Calculated properties

1. LaPdAg2 (space group No. 160): DFT (PBEsol) near-Fermi-level density of states (DOS, window half-width ≈ 0.2 eV) 0.531 states/eV per atom, mean Fermi speed 4.885 10⁵ m/s
2. Zr4NbC4 (space group I4/m): hybrid DFT (HSE06) near-Fermi-level density of states (DOS, window half-width ≈ 0.2 eV) 0.407 states/eV per atom, modulus of rigidity (Hill average) 126.4 GPa, Young's modulus E in the Hill approximation 314.5 GPa, elastic constant C11 399.6 GPa, elastic constant C12 74.91 GPa, elastic constant C13 136.3 GPa
3. FeZn2(001) surface (space group No. 63), 10.5 Å film: r²SCAN+rVV10 near-Fermi-level density of states (DOS, window half-width ≈ 0.2 eV) 0.469 states/eV per atom, maximum atom-resolved spin moment 3.009 μ_B
4. FePtCoNi5 (space group No. 123): DFT (r2SCAN) near-Fermi-level density of states (DOS, window half-width ≈ 0.2 eV) 0.887 states/eV per atom, spin polarization near the Fermi level -67.39 %, maximum atom-resolved spin moment 3.159 μ_B